Formula  Symmetry  Case  Theory  Remark  Result
(100)-oriented Ca<sub>2</sub>Ir<sub>2</sub>InSn<sub>3</sub> surface  Cm, No. 8  outermost layer Ca, subsurface InSn and, on the other side, outermost layer Ca, subsurface 2 Sn  DFT-r2SCAN  -  average surface formation energy 0.79 J m⁻²; half the trace of the mean surface stress tensor (tensile positive) 0.3 N/m
V<sub>8</sub>Pt  I4/mmm, No. 139  -  DFT-r2SCAN  -  imaginary part of the interband dielectric function at 0.5 eV 103; imaginary part of the interband dielectric function at 0.75 eV 66; imaginary part of the interband dielectric function at 1 eV 50; imaginary part of the interband dielectric function at 1.25 eV 42; imaginary part of the interband dielectric function at 1.5 eV 33; imaginary part of the interband dielectric function at 2 eV 24
FeAuO  Cm, No. 8  -  DFT-r2SCAN  -  nearest-neighbour Fe–O distance 1.82 Å; nearest-neighbour Fe–Au distance 2.68 Å; nearest-neighbour Au–O distance 2.86 Å
Ag2Al2SeS3  C2  Ag vacancy, in the growth that favours it most  r²SCAN with HSE06 band edges  further charges may be stable  formation energy in the 0 charge state with the Fermi level at the valence band maximum 1.04 eV; formation energy in the -1 charge state with the Fermi level at the valence band maximum 1.52 eV
SrAu<sub>7</sub>In<sub>2</sub>Si<sub>2</sub>  C2/m, No. 12  -  DFT-r2SCAN  -  unscreened Drude plasma energy 4.42 eV; minimum Drude plasma frequency over polarization directions 3.50 eV; energy of the lowest plasmon mode 11.35 eV; Q<sub>LSP</sub> (−ε′/ε″) at 633 nm 0.49; solar absorptivity of the opaque material 35 %; visible light transmission (VLT) through a 10 nm film 24 %
(10-11)-oriented rhombohedral AgSbTe<sub>2</sub> surface  -  outermost layer half a plane of Ag, subsurface Te  r²SCAN+rVV10  -  outward displacement of the outermost Ag atoms relative to the slab centre -1.80 Å
Ca<sub>11</sub>AlP<sub>9</sub>  Iba2, No. 45  -  DFT-r2SCAN  -  CBM effective mass 1.70 m₀
a-Ge<sub>0.34</sub>Sb<sub>0.12</sub>Te<sub>0.54</sub>  -  -  r²SCAN+rVV10  a learned potential made the glass; this method failed its lab check; its conductivities tend to be low  κ<sub>AF</sub> at 300 K 0.162 W/(m K); thermal diffusivity coefficient at 300 K 0.129 mm²/s
ScZrPtCu  F-43m, No. 216  -  DFT-r2SCAN  metallic, and in good metals electrons carry most of the heat  bulk modulus divided by modulus of rigidity 3.89; longitudinal wave velocity 4.45 km/s; v<sub>t</sub> 1.95 km/s; mean sound speed 2.20 km/s; characteristic Debye temperature Θ 251 K; minimal lattice thermal conductivity (k<sub>min</sub>) 0.68 W/(m K)
VCr<sub>2</sub>Pd<sub>8</sub>  C2/m, No. 12  -  DFT-r2SCAN  -  EFG V<sub>zz</sub> (V) 0.73 ×10²¹ V/m²; EFG asymmetry (V) 0.98; size of the V NMR quadrupolar coupling C<sub>Q</sub> 0.923 MHz; highest nuclear quadrupole resonance frequency of vanadium 0.178 MHz; EFG V<sub>zz</sub> (Cr) 0.75 ×10²¹ V/m²; EFG asymmetry (Cr) 0.91
Sr4Bi2O  I4/mmm  -  r²SCAN+rVV10  -  E_above_hull 0.0 meV atom⁻¹; atomisation energy per atom 3.98 eV/atom; crystal density 5.97 g cm⁻³; DFT+SOC formation energy -1.718 eV/atom
Ti<sub>3</sub>Cu<sub>2</sub>NiGaAl<sub>2</sub>  Amm2, No. 38  -  BLYP  doubtful: it includes the strain energy of another functional's geometry  formation energy -0.36 eV/atom
SrThN2  R-3m  -  r²SCANh  -  magnetization M 0.00 μB per atom
InAl<sub>3</sub>N<sub>2</sub>As<sub>2</sub>  P3m1, No. 156  at 20 GPa  DFT-r2SCAN  -  lattice parameter a 3.466 Å; c 11.66 Å; crystal density 5.115 g cm⁻³; average nearest-neighbour interatomic distance 2.073 Å; min. As–1NN distance 2.255 Å; longest As–neighbour distance in the first coordination sphere 2.318 Å
MgSnGeO<sub>5</sub>  C2/c, No. 15  -  DFT-r2SCAN  -  number of electrons in occupied 5s states per Sn atom 0.6; occupied Sn 5s band center relative to the valence band maximum -6.66 eV; number of electrons in occupied 5p states per Sn atom 0.9; occupied Sn 5p band center relative to the valence band maximum -4.03 eV; number of electrons in occupied 4s states per Ge atom 0.5; occupied Ge 4s band center relative to the valence band maximum -7.31 eV
RbNiO6I  P312  at 3 GPa  HSE06+BSE  -  E<sub>opt</sub> (first bright exciton) 2.753 eV; strong-absorption edge at α = 10 × 10⁴ cm⁻¹ 2.603 eV